First-principles data

| Formula | Symmetry | Theory | Result |
|---|---|---|---|
| BaPtAl3 | I4mm | r²SCAN | elastic shear modulus 37.1 GPa; E-modulus 95.3 GPa; Poisson ratio 0.28; theoretical density 6.18 g/cm3; B 73.0 GPa; universal anisotropy index A^U 0.38 |
| Cr3N2 | I4/mmm | r²SCAN | (ρλ)_max (worst transport axis) 141 ×10⁻¹⁶ Ω m²; spin polarization P of the electric current -49 % |
| YGaN2 | P2/m | r2SCAN+D3(BJ)-ATM | average electron effective mass 0.16 m_0 |
| Ag3AsS3Te | R3m | HSE06 | calculated direct band gap 1.790 eV |